DFT results

RhPdSr2O6 (C2/m, monoclinic) / r²SCAN shifted to the HSE06 gap / 589 nm refractive index for polarization 25° off the c-axis 3.94 / index of refraction at 25° to the b-axis for a wavelength of 589 nm 4.20 / index of refraction at 589 nm approximately perpendicular to the bc-plane 4.46
C13H12O3 (P21, monoclinic) / r²SCAN+rVV10 shifted to the HSE06 gap / 589 nm refractive index for polarization 16° off the c-axis 1.64 / refractive index along the b axis at 589 nm 1.79 / RI at 589 nm (vibration direction 37° from a) 1.99